glassy Sn₇Sb₅₅Se₃₈ / r²SCAN+rVV10 (remark: a learned potential made the glass) / mass per unit volume 5.739 g cm⁻³ / Young's modulus 26.603 GPa / CN_avg 2.880 / avg. bond length 2.782 angstrom / formation energy per atom (E_form) -0.082 eV atom⁻¹
tetragonal BaAg₃Si (#107) / DFT-r2SCAN / mean Bader charge on barium atoms 1.30 e / mean Bader charge on silver atoms -0.36 e / mean Bader charge on silicon atoms -0.21 e
orthorhombic KNaWMo₂O₁₀ (#19) / r²SCAN+U+rVV10 / crystal density 4.76 g cm⁻³
monoclinic Ga₂O₃, oxygen vacancy, 4i site at (0.16, 0, 0.61) / DFT-HSE06 (remark: further charges may be stable) / ε(0/+2) − Ev 2.93 eV / Ec − ε(0/+2) 1.28 eV